First-principles data

Task: estimate the r²SCAN result for Nb2ScB4 [Immm].
Answer: distance between nearest boron atoms 1.83 Å, distance between the nearest niobium and boron atoms 2.41 Å and distance between the nearest scandium and boron atoms 2.48 Å

Q: What does r²SCAN give for FeNi3Se4 [P-43m]?
A: The distance between the nearest nickel and selenium atoms is 2.33 Å and the distance between the nearest iron and selenium atoms is 2.35 Å.

Q: What does r²SCAN give for CeLaSi [I4/mmm]?
A: The distance between the nearest cerium and silicon atoms is 3.12 Å and the distance between the nearest lanthanum and silicon atoms is 3.24 Å.

Q: What does r²SCAN give for CrKO3Cl [P21/c]?
A: The distance between the nearest chromium and oxygen atoms is 1.60 Å, the distance between the nearest chromium and chlorine atoms is 2.17 Å and the distance between the nearest potassium and oxygen atoms is 2.75 Å.

Task: estimate the r²SCAN result for Al2IrY [Cmcm].
Answer: distance between the nearest iridium and aluminum atoms 2.54 Å and distance between the nearest yttrium and iridium atoms 2.87 Å

Task: estimate the r2SCAN+rVV10 result for C22H28I4N4O2PtS2 [P-1].
Answer: distance between the nearest platinum and sulfur atoms 2.31 Å, distance between the nearest platinum and iodine atoms 2.61 Å and distance between nearest iodine atoms 2.82 Å

Q: What does r2SCAN+rVV10 give for CuTlF2 [P21/m]?
A: The distance between the nearest copper and fluorine atoms is 1.81 Å and the distance between the nearest thallium and fluorine atoms is 2.51 Å.

Q: What does r²SCAN give for Mg3PN [Pnma]?
A: The distance between the nearest magnesium and nitrogen atoms is 2.11 Å and the distance between the nearest magnesium and phosphorus atoms is 2.63 Å.

Task: estimate the r²SCAN result for CaLaPd2Pt6B2 [P6/mmm].
Answer: distance between the nearest platinum and boron atoms 2.20 Å, distance between the nearest palladium and platinum atoms 2.78 Å, distance between the nearest lanthanum and platinum atoms 3.14 Å and distance between the nearest calcium and palladium atoms 3.17 Å

Q: What does r²SCAN give for RuSc6Ge2 [P-62m]?
A: The distance between the nearest scandium and ruthenium atoms is 2.69 Å and the distance between the nearest scandium and germanium atoms is 2.79 Å.

Q: What does r²SCAN give for TaHf3C4 [Cmmm]?
A: The distance between the nearest tantalum and carbon atoms is 2.26 Å and the distance between the nearest hafnium and carbon atoms is 2.29 Å.

Q: What does r²SCAN give for InAgAu2 [I4/mmm]?
A: The distance between the nearest gold and silver atoms is 2.91 Å and the distance between the nearest gold and indium atoms is 2.91 Å.

Task: estimate the r2SCAN+rVV10 result for NaRbCsBP2 [C2/m].
Answer: distance between the nearest boron and phosphorus atoms 1.77 Å, distance between the nearest sodium and phosphorus atoms 2.89 Å, distance between the nearest cesium and boron atoms 3.34 Å and distance between the nearest rubidium and boron atoms 3.35 Å

Task: estimate the r²SCAN result for Nb3InLiCl9 [P-1].
Answer: distance between the nearest lithium and chlorine atoms 2.36 Å, distance between the nearest niobium and chlorine atoms 2.45 Å and distance between the nearest indium and chlorine atoms 3.19 Å

Q: What does r2SCAN+rVV10 give for Ag2BiSnTe4 [P2/m]?
A: The distance between the nearest silver and tellurium atoms is 2.96 Å, the distance between the nearest tin and tellurium atoms is 3.09 Å and the distance between the nearest bismuth and tellurium atoms is 3.12 Å.

Task: estimate the r2SCAN+rVV10 result for C10H12AgN5O3 [C2/c].
Answer: distance between the nearest nitrogen and hydrogen atoms 1.01 Å, distance between the nearest carbon and hydrogen atoms 1.08 Å, distance between the nearest oxygen and nitrogen atoms 1.25 Å, distance between the nearest carbon and nitrogen atoms 1.35 Å and distance between the nearest silver and nitrogen atoms 2.12 Å

Task: estimate the r²SCAN result for ZnFeCr2N [P4/mmm].
Answer: distance between the nearest iron and nitrogen atoms 1.87 Å, distance between the nearest chromium and nitrogen atoms 1.99 Å and distance between the nearest chromium and zinc atoms 2.73 Å

Q: What does r²SCAN give for In3Mg5Ba2 [P-4m2]?
A: The distance between the nearest magnesium and indium atoms is 2.92 Å, the distance between nearest indium atoms is 2.98 Å, the distance between nearest magnesium atoms is 3.07 Å and the distance between the nearest barium and indium atoms is 3.66 Å.

Q: What does r2SCAN+rVV10 give for C2H6O2N4 [P21/c]?
A: The distance between the nearest hydrogen and nitrogen atoms is 1.02 Å and the distance between the nearest carbon and oxygen atoms is 1.23 Å.

Q: What does r²SCAN give for BaLaCu2As2 [P-3m1]?
A: The distance between the nearest copper and arsenic atoms is 2.44 Å, the distance between the nearest lanthanum and copper atoms is 3.16 Å and the distance between the nearest barium and arsenic atoms is 3.41 Å.

Task: estimate the r²SCAN result for RuB2 [Pmmn].
Answer: distance between nearest boron atoms 1.82 Å and distance between the nearest ruthenium and boron atoms 2.16 Å

Task: estimate the r²SCAN result for FeNiZn2 [P4/mmm].
Answer: distance between the nearest nickel and zinc atoms 2.49 Å and distance between nearest iron atoms 2.61 Å

Q: What does r²SCAN give for PdIr2ScB [P4/mmm]?
A: The distance between the nearest iridium and boron atoms is 2.06 Å, the distance between the nearest palladium and boron atoms is 2.09 Å and the distance between the nearest scandium and palladium atoms is 2.92 Å.

Q: What does r²SCAN give for GaTi3N [Pm-3m]?
A: The distance between the nearest titanium and nitrogen atoms is 2.05 Å and the distance between the nearest titanium and gallium atoms is 2.89 Å.

Task: estimate the r²SCAN result for SnGa10Ag2 [Fmmm].
Answer: distance between nearest gallium atoms 2.54 Å, distance between nearest silver atoms 2.67 Å and distance between the nearest silver and tin atoms 3.22 Å

Q: What does r²SCAN give for Zn3RhCa2Ge4 [P-4m2]?
A: The distance between the nearest zinc and germanium atoms is 2.45 Å, the distance between the nearest rhodium and germanium atoms is 2.51 Å and the distance between the nearest calcium and germanium atoms is 3.20 Å.

Task: estimate the r²SCAN result for Zn2Ca3Ba [C2/m].
Answer: distance between nearest zinc atoms 2.56 Å, distance between the nearest calcium and zinc atoms 3.04 Å and distance between the nearest barium and zinc atoms 3.39 Å

Task: estimate the r²SCAN result for SnGa3Au4 [Pmm2].
Answer: distance between the nearest gold and gallium atoms 2.60 Å and distance between the nearest gold and tin atoms 2.73 Å

Q: What does r2SCAN+rVV10 give for OsGd4Br4 [C2/c]?
A: The distance between the nearest gadolinium and osmium atoms is 2.91 Å and the distance between the nearest gadolinium and bromine atoms is 2.96 Å.

Task: estimate the r²SCAN result for Ba2SrAs2O8 [R-3m].
Answer: distance between the nearest arsenic and oxygen atoms 1.67 Å, distance between the nearest barium and oxygen atoms 2.51 Å and distance between the nearest strontium and oxygen atoms 2.66 Å

Q: What does r²SCAN give for Nb10Ge6N [P-31m]?
A: The distance between the nearest niobium and nitrogen atoms is 2.22 Å, the distance between nearest niobium atoms is 2.65 Å and the distance between the nearest niobium and germanium atoms is 2.67 Å.

Q: What does r2SCAN+rVV10 give for USe2Br2 [P-1]?
A: The distance between nearest selenium atoms is 2.33 Å and the distance between the nearest uranium and bromine atoms is 2.87 Å.